Cs8Au3Cl4 (C2/m, no. 12) / r2SCAN+rVV10 / energy above the convex hull: 81 meV/atom / E_coh: 2.83 eV/atom / mass density: 4.27 g/cc / formation enthalpy with spin-orbit coupling: -1.277 eV/atom
Na2YHgF8 (P-1) / DFT-r2SCAN / energy above the convex hull: 47 meV/atom / E_coh: 4.06 eV/atom / mass density: 5.06 g/cc / formation enthalpy with spin-orbit coupling: -2.916 eV/atom
LaV3O9 (C2221, no. 20) / DFT-r2SCAN / energy above the convex hull: 34 meV/atom / E_coh: 6.16 eV/atom / mass density: 3.44 g/cc
LaAlO3 (I4/mcm, no. 140) / DFT-r2SCAN / energy above the convex hull: 0.0 meV/atom / E_coh: 6.83 eV/atom / mass density: 6.52 g/cc; vs measured: LaAlO3 (perovskite, R-3c): density = 6.532 g/cm³ (from unit-cell volume)
2-MnP4 / DFT-r2SCAN / energy above the convex hull: 9 meV/atom / E_coh: 3.69 eV/atom / mass density: 4.09 g/cc; vs measured: density = 4.065 g/cm³ (triclinic 2-layer (2L), 298 K, X-ray density)
YMnInTe3 (Cmcm, no. 63) / r2SCAN+rVV10 / energy above the convex hull: 31 meV/atom / E_coh: 3.93 eV/atom / mass density: 5.65 g/cc / formation enthalpy with spin-orbit coupling: -0.923 eV/atom
BaFe2F7 (P-1, no. 2) / r2SCAN+U / energy above the convex hull: 7 meV/atom / mass density: 4.71 g/cc
YCuSe2 (P3m1, no. 156) / DFT-r2SCAN / energy above the convex hull: 12 meV/atom / E_coh: 4.69 eV/atom / mass density: 5.58 g/cc; vs measured: YCuSe2 (trigonal, P-3): density = 5.57 g/cm³ (X-ray)
V2O3 (P1) / r2SCAN+U / energy above the convex hull: 65 meV/atom / mass density: 5.15 g/cc; vs measured: V2O3 (rhombohedral, R-3c): density = 4.82 g/cm³
InSbSe (Cm) / r2SCAN+rVV10 / energy above the convex hull: 29 meV/atom / E_coh: 3.12 eV/atom / mass density: 5.21 g/cc / formation enthalpy with spin-orbit coupling: -0.406 eV/atom
Ba3Y2MoO9 (C2/c, no. 15) / DFT-r2SCAN / energy above the convex hull: 0.0 meV/atom / E_coh: 6.23 eV/atom / mass density: 5.96 g/cc
Na2SrPaS4 (I-4m2, no. 119) / r2SCAN+rVV10 / energy above the convex hull: 43 meV/atom / E_coh: 4.81 eV/atom / mass density: 4.21 g/cc / formation enthalpy with spin-orbit coupling: -1.868 eV/atom
TlOsHCl6 (Cm, no. 8) / r2SCAN+rVV10 / energy above the convex hull: 55 meV/atom / E_coh: 3.13 eV/atom / mass density: 4.41 g/cc / formation enthalpy with spin-orbit coupling: -0.761 eV/atom
BaLaZnNbO6 (P1) / DFT-r2SCAN / energy above the convex hull: 42 meV/atom / E_coh: 6.09 eV/atom / mass density: 6.65 g/cc
Cu2HfSe3 (P21/m, no. 11) / r2SCAN+rVV10 / energy above the convex hull: 44 meV/atom / E_coh: 4.65 eV/atom / mass density: 7.00 g/cc / formation enthalpy with spin-orbit coupling: -0.804 eV/atom
Co3Mn3Nb2O16 (P1, no. 1) / r2SCAN+U / energy above the convex hull: 95 meV/atom / mass density: 5.10 g/cc
KLiCeS3 (P21/m, no. 11) / r2SCAN+rVV10 / energy above the convex hull: 40 meV/atom / E_coh: 4.48 eV/atom / mass density: 3.07 g/cc
KCrHfS4 (P2/m) / DFT-r2SCAN / energy above the convex hull: 0.0 meV/atom / E_coh: 4.77 eV/atom / mass density: 3.87 g/cc / formation enthalpy with spin-orbit coupling: -1.552 eV/atom
CsSrGaSe3 (Cmcm, no. 63) / r2SCAN+rVV10 / energy above the convex hull: 71 meV/atom / E_coh: 3.82 eV/atom / mass density: 4.40 g/cc
BiICl4 (C2/c, no. 15) / r2SCAN+rVV10 / energy above the convex hull: 56 meV/atom / E_coh: 2.39 eV/atom / mass density: 4.02 g/cc / formation enthalpy with spin-orbit coupling: -0.778 eV/atom
Fr2ReBr6 (Fm-3m) / r2SCAN+rVV10 / energy above the convex hull: 0.0 meV/atom / mass density: 5.92 g/cc / formation enthalpy with spin-orbit coupling: -1.238 eV/atom
BaCrIO6 (P312) / DFT-r2SCAN / energy above the convex hull: 85 meV/atom / E_coh: 4.36 eV/atom / mass density: 5.10 g/cc / formation enthalpy with spin-orbit coupling: -1.705 eV/atom
Rb3PbNp2O9 (P-3m1, no. 164) / r2SCAN+U / energy above the convex hull: 43 meV/atom / mass density: 7.44 g/cc
Na2TlPuBr8 (P2/m, no. 10) / r2SCAN+rVV10 / energy above the convex hull: 49 meV/atom / E_coh: 3.08 eV/atom / mass density: 4.94 g/cc / formation enthalpy with spin-orbit coupling: -1.378 eV/atom